{"formula": "SrCa2V2O8", "sg": "C2/m, monoclinic", "xc": "PET-OMat-S (machine-learned potential)", "remark": "doubtful: the cell and its end members may not have kept one structure", "mixing energy relative to Ca3V2O8 and Sr3V2O8 in the C2/m structure [meV/atom]": 2.052}